At the Boltzmann equation in r²SCAN+rVV10 level, As1 Br1 Cd2 [I4̄2d] shows a fraction of the phonon thermal conductivity carried by interband tunneling at room temperature (r2SCAN BTE) of 18.00 %, a ratio of κL in the most conductive direction to that in the least conductive at room temperature (Boltzmann transport, r²SCAN) of 1.05, a lowest principal lattice thermal conductivity at room temperature from the phonon Boltzmann equation with r2SCAN force constants of 0.68 W/m-K, an average phonon linewidth-to-frequency ratio at room temperature from the Boltzmann transport equation with r2SCAN of 7.90 % and a r²SCAN+rVV10 κl,avg at room temperature of 0.70 W/m-K.
At the HSE06 level, the lithium actinium copper antimonide LiAcCu₂Sb₂ [P3̄m1] shows a bandgap calculated with spin–orbit coupling (SOC) of 0.00 eV.
At the PBEsol level, As1 Ca4 O1 Sb1 [I4mm] shows an electron effective mass of 0.23 m₀.
At the r²SCAN+rVV10 level, C₁₄H₁₄FeO₇ [P2₁] shows a hole effective mass along the b axis of 33 m₀.
According to r²SCAN+U, a (101)-oriented surface of F1 Fe1 O3 Sr2 [P4/nmm] (terminated by a half-occupied layer of Fe₂O₂, with OF beneath) has an E_surf of 0.8 J/m^2.
At the r²SCAN + SOC level, electrons in Lu2O3 [R-3c] shows a thermopower S with 1e+18 carriers/cm³ at room temperature of -381 uV/K, a thermopower S with 1e+19 carriers/cm³ at room temperature of -192 uV/K and a thermopower S with 1e+20 carriers/cm³ at room temperature of -58 uV/K.
According to r2SCAN, the Zr-Ir-Pd compound Zr₃Ir₂Pd [Cmmm] has an avg. Bader charge (Zr) of 1.64 e, an avg. Bader charge (Ir) of -1.82 e and an avg. Bader charge (Pd) of -1.29 e.
At the r²SCAN+U level, As1 Mn2 O7 P1 [Cm] shows a Pugh ratio (K/G) of 2.46, a longitudinal sound velocity of 6.42 km/s, a S-wave velocity VS of 3.30 km/s, a mean sound velocity vm of 3.69 km/s, a Debye temperature of 479 K and a minimum phonon thermal conductivity of 1.4 W/m-K.
At the r2SCAN level, the La-Sn compound La₃Sn₅ [Cmcm] shows an unscreened free-electron (Drude) plasma energy of 2.45 eV, a minimum unscreened plasma energy over polarizations of 2.21 eV, a lowest plasmon energy of 12.97 eV, a solar absorptance of an opaque sample of 44 %, a visible transmittance T_vis at a film thickness of 10 nm of 20 % and a width of the hyperbolic region of 0.00 eV.
At the r²SCAN+rVV10 level, Fe2NbS3 [P21/m] shows an E_exfol of 20.4 meV/Å^2, an energy of exfoliation of 62 meV per atom, an exfoliation energy from a more stable stacking of 21.1 meV/Å^2, a monolayer density of states at the Fermi level of 0.19 per eV per atom and a monolayer band overlap of 0.16 eV.
At the r2SCAN level, the Ba-Pt-Zn compound Ba₂Pt₃Zn [Pmm2] shows an unscreened plasma frequency of 3.30 eV, a Fermi velocity vF (rms) of 5.13 ×10⁵ m/s, a ρ0 × λ of 26.5 ×10⁻¹⁶ Ω m², a smallest intraband plasma frequency of 2.58 eV, a maximum plasma frequency of 4.00 eV and a ρλ product along the best axis of 18.3 ×10⁻¹⁶ Ω m².
According to r²SCAN+rVV10, C2H6SeSCl2 [P21] has a carbon 2p occupation number per atom of 3.3, an occupied C 2p band center relative to the valence band maximum of -5.40 eV, a hydrogen 1s occupation number per atom of 0.6, an occupied H 1s band center relative to the valence band maximum of -5.42 eV, a selenium 4p occupation number per atom of 3.7 and a sulfur 3p occupation number per atom of 3.7.
At the r²SCAN+rVV10 level, Ba2SrSiO [P4/mmm] shows an electronic DOS at the Fermi energy of 0.018 per eV per atom.
According to r2SCAN, the V-Co-Zn compound VCo₂Zn [P4/mmm] ([110], [001] shear strain component = +4.5%) has a mean density of states in a window of roughly ±0.2 eV centred on EF of 1.039 states/eV per atom, an average band velocity magnitude at EF of 1.825 10⁵ m/s, an energy relative to the unstrained structure of 6.560 meV per atom and a σ_shear of 4.145 GPa.
At the r2SCAN level, a (111̄)-oriented surface of B2 Cu2 Se1 Te3 [C2] shows an E_surf of 0.3 J/m^2.
According to r2SCAN, the Nb-Ga compound Nb₅Ga [P2/m] (uniaxial strain ∥ [100]: +1.5%, transverse dimensions constant) has a softest optical mode frequency at q = 0 (negative if unstable) of 95.38 1/cm.
According to r²SCAN+rVV10, the vanadium sulfide V₂S₉ [C2/c] has a vanadium 3d occupation number per atom of 3.9, an occupied V 3d band center relative to the valence band maximum of -2.14 eV, a sulfur 3p occupation number per atom of 4.2 and an occupied S 3p band center relative to the valence band maximum of -3.71 eV.
At the r²SCAN+rVV10 level, the indium sulfide In₇S₁₀ [R32] (for T = 300 K) shows a median MFP of heat-carrying phonons of 64 nm, a κ-weighted median phonon speed of 1.7 km/s and a median τph (heat carriers) of 33 ps.
According to r2SCAN, the scandium magnesium copper germanide Sc₃Mg₃CuGe₂ [P6̄2m] has an avg. Bader charge (Sc) of 1.47 e, an avg. Bader charge (Mg) of 1.46 e, an avg. Bader charge (Cu) of -3.49 e and an avg. Bader charge (Ge) of -2.65 e.
At the WC level, Pt7Cu5 [C2/m] shows a mean density of states in a window of roughly ±0.4 eV centred on EF of 0.913 states/eV per atom.
At the r2SCAN level, the Mg-Pd-Ga compound Mg₈PdGa₂ [C2/m] shows an average atomic basin volume of magnesium from Bader analysis of 8.1 Å3, an average atomic basin volume of palladium from Bader analysis of 55.2 Å3 and an average atomic basin volume of gallium from Bader analysis of 48.3 Å3.
At the r²SCAN+rVV10 level, Br1 Dy1 S1 [Pmmn] shows a basal spacing of the crystal of 8.00 Å and a shortest interlayer contact distance d_min of 3.84 Å.
At the r2SCAN level, the cesium lithium gallium oxide Cs₂Li₃GaO₄ [Ibam] shows a Pugh ratio (K/G) of 1.85, a longitudinal sound velocity of 4.35 km/s, a S-wave velocity VS of 2.44 km/s, a mean sound velocity vm of 2.71 km/s, a Debye temperature of 328 K and a minimum phonon thermal conductivity of 0.85 W/m-K.
According to r2SCAN, amorphous W33Ti16Te51 oxide (remark: a learned potential made the glass) has a total dielectric constant (electronic + ionic) of 24.604.